Simulation summary

Within PBEsol, In incorporated on the Al sublattice (6-fold site) in Pt$_2$Al$_3$ in No. 164 (sublattice concentration 1/27) is found to have a density of states within about 0.4 eV of the Fermi level of 0.199 states/eV per atom.

the TaC(100)/AlAs(110) contact was studied in r2SCAN+rVV10 with HSE06 band edges (remark: this method failed a lab check: a barrier's change between two metals on one substrate), where its electron barrier equals 1.05 eV and its hole barrier equals 0.935 eV.

Within r2SCAN, α-zinc metaphosphate is found to have a r2SCAN gap without the coupling of 5.71 eV.

Within HSE06, Na$_3$Ag$_3$ZnF$_8$ in No. 166 is found to have a theoretical least direct gap of 3.76 eV and a theoretical band gap with spin-orbit coupling of 3.67 eV.